DFT results

r2SCAN+rVV10 gives InNa3Br6 (space group P-31c) a theoretical minimum direct energy gap of 3.46 eV. r2SCAN+U predicts that SrCo2P2O8 (space group P-1) has a centroid of the Sr-projected phonon DOS of 133 cm⁻¹, a centroid of the Co-projected phonon DOS of 208 cm⁻¹, a centroid of the P-projected phonon DOS of 640 cm⁻¹ and a centroid of the O-projected phonon DOS of 504 cm⁻¹.